Pt<sub>4</sub>GeTe<sub>5</sub> (space group No. 166), +1.2% isotropic strain within the (11-20) plane by HSE06 → D(E) averaged from about 0.2 eV below to about 0.2 eV above E<sub>F</sub> 0.399 states/eV per atom
Ce<sub>2</sub>CuRuSi<sub>2</sub> (space group No. 115), +1.5% isotropic strain within the (001) plane by TASK → D(E) averaged from about 0.2 eV below to about 0.2 eV above E<sub>F</sub> 1.272 states/eV per atom, spin polarization around the Fermi energy 61.91 %, maximum spin magnetic moment on a single atom 0.952 Bohr magnetons
RbRaF<sub>6</sub> (space group No. 200), +2% axial strain in the [001] direction by vdW-DF-cx → D(E) averaged from about 0.2 eV below to about 0.2 eV above E<sub>F</sub> 1.412 states/eV per atom, energy difference ΔE with respect to the unstrained lattice 0.607 meV atom⁻¹, tension-positive uniaxial stress 0.625 GPa
CoNi<sub>2</sub> (space group No. 139), +1% isotropic strain within the (001) plane by HSE06 → D(E) averaged from about 0.2 eV below to about 0.2 eV above E<sub>F</sub> 0.299 states/eV per atom, spin polarization around the Fermi energy -34.53 %, maximum spin magnetic moment on a single atom 2.076 Bohr magnetons
ZrSnS2Te2 (space group P-3m1) by BEEF-vdW (remark: doubtful) → D(E) averaged from about 0.2 eV below to about 0.2 eV above E<sub>F</sub> 0.457 states/eV per atom
Y<sub>2</sub>CoCu (space group No. 123) by PBEsol (remark: not the ground state) → D(E) averaged from about 0.2 eV below to about 0.2 eV above E<sub>F</sub> 0.760 states/eV per atom, mean Fermi velocity ⟨v<sub>F</sub>⟩ 4.203 10⁵ m/s, spin polarization around the Fermi energy -7.18 %, Hill-averaged shear modulus G<sub>H</sub> 36.22 GPa, VRH-averaged elastic modulus E 94.90 GPa, single-crystal elastic constant C11 138.8 GPa
Hf<sub>3</sub>Cu<sub>2</sub> (space group No. 139), pressurized to 4 GPa by r²SCAN+SOC → D(E) averaged from about 0.2 eV below to about 0.2 eV above E<sub>F</sub> 0.666 states/eV per atom
TaNiGe (space group No. 189) by LDA (VWN) → D(E) averaged from about 0.2 eV below to about 0.2 eV above E<sub>F</sub> 0.769 states/eV per atom
Ti<sub>2</sub>Al<sub>2</sub>C<sub>3</sub> (space group No. 12), constrained to the Hf<sub>2</sub>Al<sub>2</sub>C<sub>3</sub> lattice by PBEsol → D(E) averaged from about 0.2 eV below to about 0.2 eV above E<sub>F</sub> 0.515 states/eV per atom
tungsten phosphide (space group No. 109) by HSE06 → D(E) averaged from about 0.2 eV below to about 0.2 eV above E<sub>F</sub> 0.412 states/eV per atom, mean Fermi velocity ⟨v<sub>F</sub>⟩ 5.744 10⁵ m/s
AuSn<sub>4</sub>InSb<sub>4</sub> (space group No. 3), -0.5% axial strain in the [001] direction by HSE06 (remark: doubtful) → D(E) averaged from about 0.2 eV below to about 0.2 eV above E<sub>F</sub> 0.424 states/eV per atom
(100)-oriented La<sub>3</sub>Mn<sub>2</sub>N<sub>5</sub> surface (space group No. 71), film thickness 3.6 Å by LDA (remark: not the ground state) → D(E) averaged from about 0.2 eV below to about 0.2 eV above E<sub>F</sub> 0.301 states/eV per atom, spin polarization around the Fermi energy 40.82 %, maximum spin magnetic moment on a single atom 3.643 Bohr magnetons
Zr<sub>5</sub>TaGe<sub>4</sub> (space group No. 83) by GAM (remark: doubtful: the k-mesh, or the interpolation on it, may be too coarse) → D(E) averaged from about 0.2 eV below to about 0.2 eV above E<sub>F</sub> 0.592 states/eV per atom
SrNiMnGe2 (space group I-4m2), -1.5% biaxial strain in the (110) plane by r²SCAN → D(E) averaged from about 0.2 eV below to about 0.2 eV above E<sub>F</sub> 0.424 states/eV per atom, spin polarization around the Fermi energy 33.00 %, maximum spin magnetic moment on a single atom 3.452 Bohr magnetons
BaRh<sub>2</sub>Sn (space group No. 166), -1.5% axial strain in the [0001] direction by HSE12s → D(E) averaged from about 0.2 eV below to about 0.2 eV above E<sub>F</sub> 0.336 states/eV per atom, mean Fermi velocity ⟨v<sub>F</sub>⟩ 6.658 10⁵ m/s, energy difference ΔE with respect to the unstrained lattice 1.115 meV atom⁻¹, tension-positive uniaxial stress -1.169 GPa
PdAuAgIn (space group No. 216) by BLYP → D(E) averaged from about 0.2 eV below to about 0.2 eV above E<sub>F</sub> 0.369 states/eV per atom, mean Fermi velocity ⟨v<sub>F</sub>⟩ 10.50 10⁵ m/s
RuPt (space group No. 123), +3.6% [100]/[001] shear strain by SCAN → D(E) averaged from about 0.2 eV below to about 0.2 eV above E<sub>F</sub> 1.208 states/eV per atom, mean Fermi velocity ⟨v<sub>F</sub>⟩ 5.272 10⁵ m/s, energy difference ΔE with respect to the unstrained lattice 13.04 meV atom⁻¹, τ 8.209 GPa
MgRh<sub>5</sub> (space group No. 189) by r²SCAN → D(E) averaged from about 0.2 eV below to about 0.2 eV above E<sub>F</sub> 1.148 states/eV per atom
Hf<sub>4</sub>CrCN<sub>4</sub> (space group No. 107) by PBEsol → D(E) averaged from about 0.2 eV below to about 0.2 eV above E<sub>F</sub> 0.286 states/eV per atom, spin polarization around the Fermi energy 9.35 %, maximum spin magnetic moment on a single atom 2.652 Bohr magnetons
BaTiRhP2 (space group I-4m2) by BEEF-vdW → D(E) averaged from about 0.2 eV below to about 0.2 eV above E<sub>F</sub> 0.446 states/eV per atom
Pb2In2STe4 (space group R3m), on the lattice of Pb2Bi2STe4 by r²SCAN → D(E) averaged from about 0.2 eV below to about 0.2 eV above E<sub>F</sub> 0.265 states/eV per atom
(10-11)-oriented Ti<sub>6</sub>Co<sub>7</sub> surface (space group No. 166), film thickness 12.1 Å by PBEsol → D(E) averaged from about 0.2 eV below to about 0.2 eV above E<sub>F</sub> 1.394 states/eV per atom, spin polarization around the Fermi energy -5.75 %